DFT results

strontium silver plutonium oxide (Sr2AgPuO6) (C2/m, monoclinic) | HSE06 | calculated E_g^dir: 2.10 eV
RbKEu2Bi2 (P4mm) | HSE06 | calculated E_g^dir: 1.24 eV
Ag2Ni3F8 (C2/m) | HSE06 | calculated E_g^dir: 4.24 eV
C3H6N4O3 (C2/c, monoclinic) | HSE06 | calculated E_g^dir: 5.88 eV | bandgap calculated with spin–orbit coupling (SOC): 5.88 eV
Nb3SeBr7 (P3m1, trigonal) | HSE06 | calculated E_g^dir: 1.56 eV | bandgap calculated with spin–orbit coupling (SOC): 1.56 eV
rubidium calcium titanium fluoride (RbCaTiF6) (Imma, orthorhombic) | HSE06 | calculated E_g^dir: 3.29 eV
SmYNBr3 (C2/m, monoclinic) | HSE06 (remark: 4f levels left out) | calculated E_g^dir: 3.33 eV
cesium iron gallium fluoride (CsFeGaF6) (C2, monoclinic) | r2SCAN+U | calculated E_g^dir: 3.22 eV
Cu3Sb0.75As0.25S4 (I-42m, tetragonal), randomly mixed alloy | HSE06 (remark: The semilocal gap was 0.08 eV narrower at other k-points than at the end members' valleys, so the gap is too wide by about that) | calculated E_g^dir: 0.52 eV | calculated E_g bowing factor: 0.15 eV
C14H28CuN2O12S2 (P-1, triclinic) | HSE06 | calculated E_g^dir: 3.51 eV
magnesium platinum plutonium oxide (MgPtPuO6) (P-31c, trigonal) | r²SCAN | calculated E_g^dir: 0.85 eV
lithium manganese arsenide (LiMnAs) (P4/nmm, tetragonal) | HSE06 | calculated E_g^dir: 1.94 eV
Na2InSbS4 (R-3m, rhombohedral) | r2SCANh | calculated E_g^dir: 2.27 eV | mass density: 3.91 g/cm3 | signed distance to the hull of all other phases (positive above): 45 meV per atom
Lu3Al5O12 (Ia-3d) | PBE0 | calculated E_g^dir: 7.39 eV | bandgap calculated with spin–orbit coupling (SOC): 7.37 eV | mass density: 6.71 g/cm3 | signed distance to the hull of all other phases (positive above): -27 meV per atom; vs measured: optical gap = 7.5 eV (garnet, Ce3+-activated phosphor host), band gap = 7.0 eV (garnet), density = 6.67 g/cm³ (garnet)
terbium copper tungsten oxide (TbCuW2O8) (P-1, triclinic) | HSE06 (remark: 4f levels left out) | calculated E_g^dir: 2.81 eV | bandgap calculated with spin–orbit coupling (SOC): 2.70 eV | calculated direct band gap with SOC: 2.75 eV
indium fluoride (InF3) (R-3c, rhombohedral) | LAK | calculated E_g^dir: 5.13 eV; vs measured: band gap = 8.2 eV